{"formula": "Ba1 S4 Sm2", "sg": "Pnma", "xc": "r2SCAN+rVV10", "heat capacity per unit mass at constant volume and 298 K [J g⁻¹ K⁻¹]": 0.289}
{"formula": "Cr1 Cs1 Li1 O4", "sg": "P21/c", "xc": "r²SCAN", "heat capacity per unit mass at constant volume and 298 K [J g⁻¹ K⁻¹]": 0.507}
{"formula": "B1 C4 Na1 O8", "sg": "Cmcm", "xc": "r²SCAN", "heat capacity per unit mass at constant volume and 298 K [J g⁻¹ K⁻¹]": 0.911}
{"formula": "PdSiSe3", "sg": "C2/m", "xc": "r2SCAN+rVV10", "heat capacity per unit mass at constant volume and 298 K [J g⁻¹ K⁻¹]": 0.305}
{"formula": "AgInTeSe", "sg": "I212121", "xc": "r2SCAN+rVV10", "heat capacity per unit mass at constant volume and 298 K [J g⁻¹ K⁻¹]": 0.225}
{"formula": "Cu3 F3 O4 P1", "sg": "R3", "xc": "r²SCAN", "heat capacity per unit mass at constant volume and 298 K [J g⁻¹ K⁻¹]": 0.598}
{"formula": "Cs1 F3 O1 V1", "sg": "Pbam", "xc": "r2SCAN+U", "heat capacity per unit mass at constant volume and 298 K [J g⁻¹ K⁻¹]": 0.485}
{"formula": "Al1 Ga2 Te3", "sg": "C2/m", "xc": "r2SCAN+rVV10", "heat capacity per unit mass at constant volume and 298 K [J g⁻¹ K⁻¹]": 0.257}